First-principles data

We ran r²SCAN+SOC on Ca3PbSe4 (space group Pmmm) and found that its volume of the conventional unit cell is 216.8 Å³ and its number of formula units Z is 1.
We ran LDA on KTlInBr3 (space group Imm2) and found that its volume of the conventional unit cell (Z = 2) is 396.3 Å³.
When melonite (nickel ditelluride) is calculated with B3LYP, the volume of the conventional unit cell (3 atoms) is 78.45 Å³.
When Ca2ZnO3 (space group P-6m2) is calculated with GGA-PBEsol, the volume of the conventional unit cell (Z = 2) is 175.5 Å³.
We ran r²SCANh on zinc-blende BP (space group F-43m) and found that its volume of the conventional unit cell (8 atoms) is 92.96 Å³.
We ran MACE-MPA-0 (machine-learned potential) on Ru4FeAl5 (space group P4/mmm) and found that its volume of the conventional unit cell is 133.5 Å³ and its number of atoms in the cell is 10.
When Pt2ZnAg (space group P4/mmm) is calculated with MACE-MPA-0 (machine-learned potential), the volume of the conventional unit cell is 62.63 Å³, the number of formula units Z is 1 and the volume per atom is 15.66 Å³.
When CrMnSb2O8 (space group Cmmm) is calculated with PET-OMat-S (machine-learned potential), the volume of the conventional unit cell (Z = 2) is 276.3 Å³.
When Pt5S4 (space group P21/c) is calculated with PET-MAD-S 1.6 (machine-learned potential), the volume of the conventional unit cell (Z = 2) is 303.9 Å³.
We ran r²SCAN+rVV10 on Ta2MoSi6 (space group C222) and found that its volume of the conventional unit cell (18 atoms) is 251.6 Å³ and its volume per atom is 13.98 Å³.
When Fr3Ni2O4 (space group P21/m) is calculated with r²SCAN+U, the volume of the conventional unit cell is 376.7 Å³ and the number of atoms in the cell is 18.
We ran r²SCAN+D3(BJ) on GaP (gallium monophosphide) and found that its volume of the conventional unit cell is 162.4 Å³ and its number of atoms in the cell is 8.